Computed values

When DySb3Se4S2 [P21/m] is calculated with Meep, on r2SCAN with the gap of HSE06, the wire-grid extinction ratio at 365 nm is 50.9 dB and the wire-grid transmittance at 365 nm is 60 %.